Simulation summary

crystal, symmetry, theory, result
Ag₃Ti₂, P4/nmm, r²SCAN, DOS(E_F) 0.41 per eV per atom
ScNi2Ga3, P6/mmm, r²SCAN, formation energy from the elements -0.53 eV per atom
ZrTe4Cl6, P-1, r2SCAN+rVV10, volume 32.0 Å3/atom
C₉H₆DyN₃O₇, P1̄, r2SCAN+rVV10 shifted to the HSE06 gap, n(589 nm) at 9° from the a axis 1.63; n at 589 nm along the indicatrix axis 40° from the crystallographic c axis 1.93; refractive index at 589 nm in a direction 31° from the b axis 2.03